Calculated properties

- B27 TiSi, reaction: uptake_H2: the RPA on a reaction (on r²SCAN's orbitals) RPA energy released on H<sub>2</sub> uptake 0.00 eV per molecule